Computed values

Ba$_6$As$_2$PTe (No. 14) | r²SCAN+rVV10 | states at Fermi level with spin-orbit coupling: 0.32 per eV per atom
copper aluminium ditelluride (CuAlTe$_2$) (No. 6) | r²SCAN+rVV10 | electrons per atom (filled shells, Cu 3d): 9.8 | band centre from the valence band top (filled shells, Cu 3d): -2.77 eV | electrons per atom (filled shells, Al 3p): 2.0 | electrons per atom (filled shells, Te 5s): 1.7 | band centre from the valence band top (filled shells, Te 5s): -11.45 eV | electrons per atom (filled shells, Te 5p): 4.4